First-principles data

formula & symmetry & case & functional & remark & energy of substitution [eV] \\
\hline
Co$_2$SiY$_5$ & Fmmm & Fe-for-Co substitution (FeCo) (site 1 of 2), 1 of 8 replaced & MACE-MPA-0 (machine-learned potential) & - & 0.45 \\
In3GaAl3N7 & R3m & C substituting for N (site 3 of 7), 1 in 21 & r2SCAN+D4 & - & 3.94 \\
La2Pt6PdB & R-3m & Ba substituting for La, 1 in 8 & PET-OMat-S (machine-learned potential) & - & 1.48 \\
RhV$_7$ & I4/mmm & Mo-for-vanadium substitution ($\mathrm{Mo_{V}}$) (next to 1 Rh and 13 V), 1 of 28 replaced & r2SCAN+rVV10 & - & -0.10 \\
Li$_2$MnScSe$_4$ & P2/m & As-for-Se substitution (AsSe) (next to 3 Li, 2 Mn and 1 Sc), 1 of 16 replaced & DFT (r2SCAN) & doubtful: it includes the strain energy of another functional's geometry & 1.73 \\
LaVO4 & P21/c & S substituting for O (site 2 of 4), 1 in 16 & hybrid DFT (HSE06) & - & 3.34 \\
NbPtSi & Pnma & Ta substituting for Nb, 1 in 8 & PET-OMAD-S (machine-learned potential) & - & 0.27 \\
Mo$_7$W$_5$ & C2/m & Mn-for-W substitution (MnW) (next to 6 Mo and 2 W), 1 of 15 replaced & DFT (PBEsol) & - & 0.61 \\
pyrite-type O$_2$Sn & - & Be-for-Sn substitution (BeSn), 1 of 16 replaced & DFT (PBEsol) & - & 3.62 \\
Ir$_3$LaPt$_2$ & P6/mmm & Co-for-Pt substitution (CoPt), 1 of 12 replaced & PET-OMat-S (machine-learned potential) & - & 0.95 \\
D022 NbPd$_3$ & - & Sr-for-Nb substitution (SrNb), 1 of 9 replaced & hybrid DFT (HSE06) & - & 0.70 \\
As$_2$In$_4$NP & P$\bar{4}$2m & Ge-for-As substitution (GeAs), 1 of 8 replaced & r2SCAN+SOC & - & 1.43 \\
Au$_2$BaCaMg & I$\bar{4}$m2 & Ag-for-Mg substitution (AgMg), 1 of 5 replaced & vdW-DF2 & - & -0.38 \\
CrMo$_3$ & Pm$\bar{3}$n & Mn-for-Cr substitution (MnCr), 1 of 8 replaced & DFT (PBEsol) & - & -0.17 \\
Ag3CuAl2 & P3m1 & Ga substituting for Al (site 2 of 2), 1 in 8 & BLYP & doubtful: it includes the strain energy of another functional's geometry & 0.26 \\
GeNZr$_3$ & Cmcm & Mo-for-Zr substitution (MoZr) (14-fold site), 1 of 18 replaced & AM05 & doubtful: it includes the strain energy of another functional's geometry & 1.70 \\
HfTiTe4 & P2/m & In substituting for Hf, 1 in 4 & r2SCAN+rVV10 & - & 2.58 \\
ordered Cd$_{0.25}$Zn$_{0.75}$Te & P$\bar{4}$m2 & Cl-for-Te substitution (ClTe) (next to 2 Cd and 2 Zn), 1 of 16 replaced & DFT (PBEsol) & - & 0.50 \\
tetradymite-type Bi$_2$Se$_2$Te & - & S-for-Se substitution (SSe), 1 of 14 replaced & vdW-DF2 & doubtful: it includes the strain energy of another functional's geometry & -0.11 \\
Al$_3$Co$_4$Ta & I4/mmm & Zn-for-Al substitution (ZnAl) (site 2 of 2), 1 of 12 replaced & DFT (r2SCAN) & doubtful & 1.35 \\
Ni$_2$Si$_2$Zr & I4/mmm & Ge-for-Ni substitution (GeNi), 1 of 10 replaced & hybrid DFT (HSE06) & doubtful: it includes the strain energy of another functional's geometry & 1.88 \\
C$_6$Ti$_2$V$_3$Zr & C2/m & Mo-for-Ti substitution ($\mathrm{Mo_{Ti}}$), 1 of 4 replaced & DFT (PBEsol) & doubtful: it relaxed to a cell whose proportions differ from the given one's by over 8% & 1.72 \\
AsSbSnZn & Cc & Pb-for-Sn substitution (PbSn), 1 of 8 replaced & r2SCAN+rVV10 & - & 0.50 \\
Al$_3$Ru$_2$ & I4/mmm & Mo-for-Al substitution (MoAl) (next to 6 Al and 8 Ru), 1 of 15 replaced & PET-OMat-S (machine-learned potential) & - & 1.02 \\